Calculated properties

formula & symmetry & functional & result \\
\hline
C2 Nb1 Ta1 & P-6m2, hexagonal & SCAN & cell volume V 44.11 Å³; number of formula units Z 1 \\
Ag1 F6 Rb1 Zr1 & P312, trigonal & PET-MAD-S 1.6 (machine-learned potential) & unit cell volume 181.9 Å³; number of atoms in the cell 9 \\